Crystal  Symmetry  Theory  Remark  Result
trigonal CdFeF6  P-31c  r2SCAN+U  -  total spin moment 4.0 μB/formula unit
cubic CsNa  Fd-3m  r2SCAN+rVV10  -  net magnetic moment 0.00 μB per formula unit
cubic La4Mg3MnNi16  P-43m  DFT (r2SCAN)  -  magnetic moment per formula unit 8.01 μB
orthorhombic CuFe8Pt  Cmmm  DFT-PBEsol  another spin order may be lower  net magnetic moment 19.37 μB/formula unit
cubic ThRhBi  F-43m  DFT (r2SCAN)  -  magnetic moment 0.00 μB/formula unit
trigonal InGa3SeS3  P3m1  rev-vdW-DF2  -  net magnetic moment 0.00 μB per formula unit
ZrCuAs  P63/mmc  DFT (r2SCAN)  -  net magnetic moment 0.00 μB per formula unit
hexagonal LiCuGa  P63/mmc  DFT (r2SCAN)  -  net magnetic moment 0.00 μB per formula unit
orthorhombic ScWB3  Cmcm  DFT (r2SCAN)  -  total magnetic moment 0.00 μB/formula unit
orthorhombic Zn2BeTe3  Imm2  r2SCAN+rVV10  -  magnetic moment per formula unit 0.00 μB
rhombohedral SrCr4O8  R-3m  PBE+U  another spin order may be lower  magnetic moment 10.00 μB/formula unit
tetragonal SrTa2O6  P4/m  DFT (r2SCAN)  -  net moment 0.00 μB/formula unit
CaInCrF6  P321  PBE+U  another spin order may be lower  net moment m per formula unit 3.00 μ_B
rhombohedral K3(BH4)(B12H12)  R3  DFT (r2SCAN)  -  total magnetic moment 0.00 μB per formula unit
Cu3Ga2IrO6  C2/m  r2SCAN+U  -  total magnetic moment 0.00 μB per formula unit
orthorhombic PtGaAl  Cmce  DFT (r2SCAN)  -  total magnetic moment 0.00 μB/formula unit
tetragonal Ti2In3  P4/m  DFT (r2SCAN)  -  total spin moment 0.00 μB/formula unit
orthorhombic Y2PdGe  Amm2  DFT (r2SCAN)  -  magnetic moment per formula unit 0.00 μB
CuScO3  P63/mmc  DFT (r2SCAN)  -  total spin moment per formula unit 0.00 μB
tetragonal Ni2Ir2Pt  I4/mmm  DFT (r2SCAN)  -  net magnetic moment 0.00 μB/formula unit
monoclinic Sc2TiTaN5  Cm  DFT-PBEsol  -  magnetic moment 0.00 μB per formula unit
monoclinic Co2Ag3Cu3  C2/m  DFT (r2SCAN)  another spin order may be lower  net moment 3.72 μB/formula unit
trigonal V2ReS4Se2  P3m1  v2-sregTM  another spin order may be lower  magnetic moment 2.09 μB per formula unit
orthorhombic SrCo(AsO4)(OH)  P212121  r2SCAN+U  -  M_tot 0.00 μB per formula unit